Formula, Space group, System, Functional, Remark, Result
Y6TeO12, R-3, "native yttrium interstitial, at the chemical potential limit most favorable to the defect", r2SCAN with HSE06 band edges, further charges may be stable, defect formation energy at the valence band maximum (q = +3) -2.32 eV; defect formation energy at the valence band maximum (q = +2) 0.72 eV; defect formation energy at the valence band maximum (q = +1) 2.60 eV
ordered Cd0.25Zn0.75Se, Amm2, "zinc vacancy, 2a site (0, 0, 0.5), most favorable growth conditions for the defect", r2SCAN+rVV10 with HSE06 band edges, further charges may be stable, defect formation energy at the valence band maximum (q = +2) 1.87 eV; defect formation energy at the valence band maximum (q = 0) 2.28 eV; defect formation energy at the valence band maximum (q = -1) 2.34 eV; defect formation energy at the valence band maximum (q = -2) 3.10 eV
double perovskite Sr2SmSbO6, -, "promethium incorporated on the samarium sublattice, at the chemical potential limit most favorable to the defect", r2SCAN with HSE06 band edges, further charges may be stable, defect formation energy at the valence band maximum (q = 0) -0.10 eV
beta-Ga2O3, -, "nitrogen in an interstitial position, at the chemical potential limit most favorable to the defect", r2SCAN with HSE06 band edges, further charges may be stable, defect formation energy at the valence band maximum (q = +3) 0.45 eV; defect formation energy at the valence band maximum (q = +2) 1.94 eV; defect formation energy at the valence band maximum (q = +1) 3.55 eV; defect formation energy at the valence band maximum (q = 0) 5.68 eV; defect formation energy at the valence band maximum (q = -1) 9.52 eV; defect formation energy at the valence band maximum (q = -3) 18.21 eV
rhombohedral Bi2Se3, R-3m, "arsenic incorporated on the selenium sublattice, 6c site (0, 0, 0.21), most favorable growth conditions for this defect", r2SCAN+rVV10 with HSE06 band edges, further charges may be stable, defect formation energy at the valence band maximum (q = +1) 0.89 eV; defect formation energy at the valence band maximum (q = -1) 0.97 eV
cristobalite-type BAsO4, -, "native oxygen interstitial, at the chemical potential limit most favorable to the defect", r2SCAN with HSE06 band edges, -, defect formation energy at the valence band maximum (q = +1) 1.47 eV; defect formation energy at the valence band maximum (q = 0) 3.58 eV; defect formation energy at the valence band maximum (q = -1) 7.45 eV; defect formation energy at the valence band maximum (q = -2) 12.35 eV
3R-MoSeS, R3m, "S on Mo's site, in the growth that favours it most", r2SCAN+rVV10 with HSE06 band edges, -, defect formation energy at the valence band maximum (q = +1) 4.13 eV; defect formation energy at the valence band maximum (q = 0) 3.73 eV; defect formation energy at the valence band maximum (q = -1) 4.36 eV; defect formation energy at the valence band maximum (q = -2) 5.49 eV; defect formation energy at the valence band maximum (q = -3) 7.19 eV
laurionite-type Ba(OH)I, -, "nitrogen incorporated on the oxygen sublattice, at the chemical potential limit most favorable to the defect", r2SCAN+rVV10 with HSE06 band edges, -, defect formation energy at the valence band maximum (q = +1) 1.64 eV; defect formation energy at the valence band maximum (q = 0) 3.23 eV; defect formation energy at the valence band maximum (q = -1) 5.96 eV
Na8Ga2O7, P2_1/c, "hydrogen in an interstitial position, at the chemical potential limit most favorable to the defect", r2SCAN with HSE06 band edges, -, defect formation energy at the valence band maximum (q = +1) -1.73 eV; defect formation energy at the valence band maximum (q = -1) 4.78 eV
TlCd(NO2)3, R3, "thallium vacancy, chemical potentials set by the host's decomposition products", r2SCAN with HSE06 band edges, further charges may be stable, defect formation energy at the valence band maximum (q = 0) 1.11 eV; defect formation energy at the valence band maximum (q = -1) 2.19 eV
Li2Ba2SbAs, P-6m2, "iron incorporated on the lithium sublattice, 1d position, fractional coordinates 1/3, 2/3, 0.5, growth conditions that best promote this defect", r2SCAN+rVV10 with HSE06 band edges, -, defect formation energy at the valence band maximum (q = +1) 0.51 eV; defect formation energy at the valence band maximum (q = 0) 1.15 eV; defect formation energy at the valence band maximum (q = -1) 2.68 eV; defect formation energy at the valence band maximum (q = -2) 4.53 eV
LiCa7Ge3H3, Pnma, "calcium on the lithium site, at the chemical potential limit most favorable to the defect", r2SCAN with HSE06 band edges, -, defect formation energy at the valence band maximum (q = +1) -0.19 eV; defect formation energy at the valence band maximum (q = 0) 1.04 eV
AgInTe2, I-42d, "Te on In's site, in the growth that favours it most", r2SCAN+rVV10 with HSE06 band edges, -, defect formation energy at the valence band maximum (q = +1) 1.06 eV; defect formation energy at the valence band maximum (q = 0) 1.42 eV; defect formation energy at the valence band maximum (q = -1) 2.06 eV
Lu2WO6, P212121, "O vacancy, site 4a at 0.09 0.84 0.03, in the growth that favours it most", r2SCAN with HSE06 band edges, -, defect formation energy at the valence band maximum (q = +2) -4.99 eV; defect formation energy at the valence band maximum (q = +1) -1.11 eV; defect formation energy at the valence band maximum (q = 0) 2.81 eV; defect formation energy at the valence band maximum (q = -1) 7.25 eV
CsPrS2, R-3m, "praseodymium vacancy, at the chemical potential limit most favorable to the defect", r2SCAN+rVV10 with HSE06 band edges, further charges may be stable, defect formation energy at the valence band maximum (q = -3) 7.73 eV
Suzuki-type Na6CdCl8, -, "indium incorporated on the cadmium sublattice, at the chemical potential limit most favorable to the defect", r2SCAN with HSE06 band edges, further charges may be stable, defect formation energy at the valence band maximum (q = +1) -3.04 eV; defect formation energy at the valence band maximum (q = 0) 0.77 eV; defect formation energy at the valence band maximum (q = -1) 4.55 eV
ordered Hg0.5Cd0.5S, Pna2_1, "mercury vacancy, at the chemical potential limit most favorable to the defect", r2SCAN+rVV10 with HSE06 band edges, further charges may be stable, defect formation energy at the valence band maximum (q = +4) 0.98 eV; defect formation energy at the valence band maximum (q = +3) 0.95 eV; defect formation energy at the valence band maximum (q = +2) 0.81 eV; defect formation energy at the valence band maximum (q = 0) 2.05 eV; defect formation energy at the valence band maximum (q = -2) 3.33 eV
LiNbO3-type MgSnO3, -, "nitrogen incorporated on the oxygen sublattice, at the chemical potential limit most favorable to the defect", r2SCAN with HSE06 band edges, -, defect formation energy at the valence band maximum (q = +3) -0.59 eV; defect formation energy at the valence band maximum (q = 0) 3.27 eV; defect formation energy at the valence band maximum (q = -1) 6.10 eV
rock-salt PbTe, Fm-3m, "La on Pb's site, in the growth that favours it most", r2SCAN+rVV10 with HSE06 band edges, further charges may be stable, defect formation energy at the valence band maximum (q = +1) -0.63 eV; defect formation energy at the valence band maximum (q = 0) 0.52 eV
ordered Cd0.5Zn0.5Te, Cm, "tellurium on the zinc site, 2a site (0.49, 0, 0.49), most favorable growth conditions for the defect", r2SCAN+rVV10 with HSE06 band edges, -, defect formation energy at the valence band maximum (q = +2) 0.78 eV; defect formation energy at the valence band maximum (q = +1) 0.89 eV; defect formation energy at the valence band maximum (q = 0) 1.31 eV; defect formation energy at the valence band maximum (q = -1) 2.45 eV; defect formation energy at the valence band maximum (q = -2) 3.89 eV
Bi12SiO20, I23, "lead incorporated on the bismuth sublattice, at the chemical potential limit most favorable to the defect", r2SCAN with HSE06 band edges, further charges may be stable, defect formation energy at the valence band maximum (q = 0) 1.20 eV; defect formation energy at the valence band maximum (q = -1) 2.02 eV
cubic ScF3, -, "lithium in an interstitial position, at the chemical potential limit most favorable to the defect", r2SCAN with HSE06 band edges, further charges may be stable, defect formation energy at the valence band maximum (q = +1) -6.66 eV; defect formation energy at the valence band maximum (q = 0) 0.14 eV
ordered Mg0.25Zn0.75Se, I-42m, "promethium incorporated on the zinc sublattice, defect at 4d (0, 0.5, 0.25), synthesis conditions under which it forms most readily", r2SCAN with HSE06 band edges, -, defect formation energy at the valence band maximum (q = +1) -0.27 eV; defect formation energy at the valence band maximum (q = 0) 2.38 eV; defect formation energy at the valence band maximum (q = -1) 5.50 eV
Sr3Ta6Si4O26, P-62m, "nitrogen incorporated on the oxygen sublattice, 3g (0.71, 0, 0.5), in the defect's most favourable growth limit", r2SCAN with HSE06 band edges, further charges may be stable, defect formation energy at the valence band maximum (q = +3) -2.56 eV; defect formation energy at the valence band maximum (q = +2) -1.14 eV; defect formation energy at the valence band maximum (q = +1) 0.60 eV; defect formation energy at the valence band maximum (q = 0) 2.73 eV; defect formation energy at the valence band maximum (q = -1) 4.70 eV
BeGeN2, Pna21, "N vacancy, site 4a at 0.07 0.12 0.37, in equilibrium with the phases into which the crystal would decompose", r2SCAN with HSE06 band edges, further charges may be stable, defect formation energy at the valence band maximum (q = +1) -0.27 eV; defect formation energy at the valence band maximum (q = 0) 2.87 eV; defect formation energy at the valence band maximum (q = -1) 6.71 eV
Tm3B5O12, Pmna, "boron vacancy, Wyckoff 8i, x = 0.2, y = 0.47, z = 0.15, growth conditions giving the defect its lowest formation energy", r2SCAN with HSE06 band edges, -, defect formation energy at the valence band maximum (q = -3) 11.44 eV
MgMoO4·H2O, P-1, "fluorine incorporated on the oxygen sublattice, Wyckoff 2i, x = 0.14, y = 0.63, z = 0.83, growth conditions giving the defect its lowest formation energy", r2SCAN with HSE06 band edges, -, defect formation energy at the valence band maximum (q = +1) -2.04 eV; defect formation energy at the valence band maximum (q = 0) 1.96 eV; defect formation energy at the valence band maximum (q = -1) 7.69 eV
kesterite-type Cu2ZnSnS4, -, "aluminum incorporated on the tin sublattice, at the chemical potential limit most favorable to the defect", r2SCAN with HSE06 band edges, -, defect formation energy at the valence band maximum (q = 0) 0.90 eV; defect formation energy at the valence band maximum (q = -1) 0.96 eV
Ca6HfO8, Fm-3m, "fluorine incorporated on the oxygen sublattice, 24e (0.22, 0, 0), under optimal growth conditions for forming this defect", r2SCAN with HSE06 band edges, further charges may be stable, defect formation energy at the valence band maximum (q = +1) -3.80 eV
kyanite (Al2SiO5), -, "aluminum vacancy, Wyckoff 2i, x = 0.04, y = 0.32, z = 0.3, growth conditions giving the defect its lowest formation energy", r2SCAN with HSE06 band edges, further charges may be stable, defect formation energy at the valence band maximum (q = -2) 9.61 eV; defect formation energy at the valence band maximum (q = -3) 13.36 eV
ordered Ga0.25Al0.75N, P-43m, "iron incorporated on the gallium sublattice, at the chemical potential limit most favorable to the defect", r2SCAN with HSE06 band edges, -, defect formation energy at the valence band maximum (q = +3) 0.18 eV; defect formation energy at the valence band maximum (q = +2) 0.11 eV; defect formation energy at the valence band maximum (q = +1) 0.49 eV; defect formation energy at the valence band maximum (q = 0) 1.42 eV; defect formation energy at the valence band maximum (q = -1) 5.15 eV; defect formation energy at the valence band maximum (q = -2) 10.38 eV
Dy3CuGeSe7, P6_3, "zirconium incorporated on the dysprosium sublattice, at the chemical potential limit most favorable to the defect", r2SCAN with HSE06 band edges, further charges may be stable, defect formation energy at the valence band maximum (q = +1) -0.20 eV; defect formation energy at the valence band maximum (q = 0) 1.42 eV